crystal & symmetry & method & result \\
\hline
BaSn2 & P-3m1 & SevenNet-0 (machine-learned potential) & unit-cell volume 110.3 Å³; number of atoms in the cell 3; volume per atom 36.78 Å³ \\
AsIn6P3Sb2 & P1 & PET-MAD-S 1.6+D3(BJ) (machine-learned potential) & unit-cell volume (12 atoms) 342.1 Å³ \\
Rb7Au5O2 & Immm & DFT (PBE) & unit-cell volume (28 atoms) 937.7 Å³ \\
Cd3PbSe2Te2 & Fmm2 & PET-OMat-S (machine-learned potential) & unit-cell volume 1136 Å³; number of formula units Z 4 \\
GaNi2V & P4/mmm & MS2 & unit-cell volume 46.58 Å³; number of formula units Z 1; volume per atom 11.65 Å³ \\
CaPdSr3 & Fmm2 & hybrid DFT (HSE06) & unit-cell volume (Z = 4) 890.7 Å³ \\
AlCaLaSi & Amm2 & DFT (PBEsol) & unit-cell volume 206.9 Å³; number of atoms in the cell 8 \\
BCo3LuNi & P6/mmm & r2SCAN+rVV10 & unit-cell volume 140.9 Å³; number of atoms in the cell 12 \\